Simulation summary

Calculations on a missing oxygen atom in monoclinic BaSi2O5 (at (0, 0.77, 0.25), Wyckoff 4e, for the growth condition that minimizes the defect's E_f) with r²SCAN with HSE06 band edges (remark: further charges may be stable) yield a formation energy at the VBM for charge state +2 of -6.27 eV and a formation energy at the VBM for charge state 0 of 1.11 eV.
Calculations on CeIrGa3 (I4mm) with SevenNet-0 (machine-learned potential) (remark: doubtful: it relaxed to a cell whose proportions differ from the given one's by over 8%) yield a formation energy of -0.66 eV/atom.
With PBEsol, we obtain for ScBiSe3 (P2_1/m) a conduction-band effective mass of 0.54 mₑ.
Calculations on ordered Sn0.25Ge0.5Si0.25 (I-42d) with r2SCAN yield a volumetric mass density of 4.92 g/cm^3, a signed distance to the hull of all other phases (positive above) of 38 meV/atom and a cohesive energy of 3.88 eV/atom.